Simulation summary

According to r²SCAN + spin-orbit coupling, intermetallic NiPt6Cu5 (P2/m, no. 10) has a μ₀M_spin of 0.14 T. At the r²SCAN+rVV10 level, Ag2SnSe2S (Cmc21, no. 36) shows a G-modulus of 11.0 GPa, a modulus of elasticity of 30.8 GPa, a Poisson's coefficient ν of 0.39, a volumetric mass density of 5.58 g/cm^3, a bulk modulus (K) of 46.2 GPa and a universal anisotropy index (5G_V/GR + KV/KR − 6) of 0.47. According to r²SCAN+rVV10, a film of Bi2Te3 (0001) [R-3m] on La3TaO7 (110) [Cmcm] has an interfacial work of separation of 0.427 J/m^2, a shortest film–substrate distance of 2.01 Å and a dipole potential step across the interface of 1.47 eV. At the HSE06 hybrid DFT level, Y4Ga2O9 (P21/c) shows a theoretical bandgap energy of 5.3 eV. At the r2SCAN meta-GGA level, scandium indium iridium oxide (Sc2InIrO8) (Cmmm, no. 65) shows a G-modulus of 68.3 GPa, a modulus of elasticity of 182 GPa, a Poisson's coefficient ν of 0.33, a volumetric mass density of 6.02 g/cm^3, a bulk modulus (K) of 175 GPa and a universal anisotropy index (5G_V/GR + KV/KR − 6) of 2.4. At the r²SCAN+rVV10 with HSE06 band edges level, a Te monovacancy in mercury beryllium telluride (Hg2BeTe3) (Cmc21, no. 36) (8b position, fractional coordinates 0.15, 0.19, 0.39, optimal growth conditions for forming the defect) shows a defect formation energy at the valence band maximum (q = +2) of 1.03 eV, a defect formation energy at the valence band maximum (q = +1) of 1.73 eV, a defect formation energy at the valence band maximum (q = 0) of 1.22 eV, a defect formation energy at the valence band maximum (q = -1) of 2.33 eV, a defect formation energy at the valence band maximum (q = -2) of 2.96 eV and a defect formation energy at the valence band maximum (q = -3) of 4.71 eV. At the r²SCAN with HSE06 band edges level, Rh2Si on SiGe(110) shows a barrier height ΦBn of 0.54 eV and a barrier height ΦBp of 0.50 eV. At the r2SCAN meta-GGA level, MoAs2S (C2/m, no. 12) shows a real part of the dielectric function at 633 nm of 9.2 and a dielectric loss factor ε″ at 633 nm wavelength of 11. At the r2SCAN meta-GGA level, intermetallic HfAuIn (F-43m, no. 216) (remark: signs depend on the cell's orientation) shows a r41^ion of -0.43 pm/V. According to HSE06 hybrid DFT, Hg3SbBr3 (Pm, no. 6) has a theoretical bandgap energy of 1.1 eV. According to r2SCAN meta-GGA, yttrium scandium sulfide (YSc5S6) (C2/m, no. 12) has a CIELAB lightness L* of 85, an a* value of -5, a CIELAB b* of 44 and a CIELAB chroma of 44. At the r²SCAN+rVV10 level, WMo3Se4S4 (P3m1, no. 156) shows a volume per atom of 19 Å³/atom.